r2SCAN gives a (010)-oriented surface of Al2Ga3Ca3 (space group Cmcm, orthorhombic) (outermost layer 2 Ca, subsurface 2 Ga) an azimuthally averaged tensile surface stress of 0.7 N/m.

r2SCAN predicts that a (101)-oriented surface of TaScGe (space group P4/nmm, tetragonal) (outermost layer Ge, subsurface Ta) has an azimuthally averaged tensile surface stress of 1.5 N/m.

r2SCAN predicts that a (10-10)-oriented surface of LaSeF (space group P6_3/mmc, hexagonal) (outermost layer F (out of LaF), subsurface La (out of LaF) and 2 Se) has an azimuthally averaged tensile surface stress of 2.2 N/m.

r2SCAN predicts that a (111)-oriented surface of L12 ZnCu3 (outermost layer ZnCu3, subsurface ZnCu3) has an azimuthally averaged tensile surface stress of 2.3 N/m.

r2SCAN predicts that the (112) surface of Ni3Ge (space group I4/mmm) (ending in Ni3Ge over Ni3Ge) has an azimuthally averaged tensile surface stress of 3.6 N/m.

r2SCAN gives a (100)-oriented surface of AlPtMg (space group Pnma, orthorhombic) (outermost layer Mg, subsurface Al) an azimuthally averaged tensile surface stress of 1.6 N/m.

r2SCAN gives a (10-1)-oriented surface of Sc6SiTe5 (space group C2/m, monoclinic) (outermost layer Sc, subsurface Sc4SiTe5) an azimuthally averaged tensile surface stress of 1.6 N/m.

r2SCAN predicts that a (10-10)-oriented surface of GaFe3Ge2 (space group P6/mmm, hexagonal) (outermost layer a half-occupied layer of FeGa, subsurface Ge) has an azimuthally averaged tensile surface stress of 0.5 N/m.

r2SCAN predicts that a (10-10)-oriented surface of Ga2Fe6B (space group P-62m, hexagonal) (outermost layer Fe, subsurface Ga) has an azimuthally averaged tensile surface stress of 2.2 N/m.

r2SCAN predicts that a (010)-oriented surface of AuLi3S2 (space group Ibam, orthorhombic) (outermost layer Li, subsurface S) has an azimuthally averaged tensile surface stress of -0.1 N/m.

r2SCAN predicts that the (110) surface of Pd2MnIn (space group Fm-3m) (ending in Pd2MnIn over Pd2MnIn) has an azimuthally averaged tensile surface stress of 1.9 N/m.

r2SCAN gives a (0001)-oriented surface of AgPt2PdMg4 (space group R-3m, rhombohedral) (outermost layer a half-occupied layer of Ag, subsurface Mg) an azimuthally averaged tensile surface stress of 1.9 N/m.